Calculated properties

| Formula | Space group | Method | Remark | Net moment [μB/formula unit] |
|---|---|---|---|---|
| orthorhombic Fe5IrPt4 | Pmmm | DFT (r2SCAN) | - | 0.00 |
| cubic Mn4AuNi3O12 | Im-3 | DFT (r2SCAN) | another spin order may be lower | 17.0 |
| orthorhombic BaYZn3CoO7 | Cmc21 | r²SCAN+U | - | 0.00 |
| hexagonal LaCuSb | P63/mmc | DFT (r2SCAN) | - | 0.00 |